bcc palladium by GGA-PBE -> volume of the conventional unit cell (2 atoms) 30.87 Å³
AgAu4Pd in F-43m by EAM (force field) -> volume of the conventional unit cell (24 atoms) 420.2 Å³, volume per atom 17.51 Å³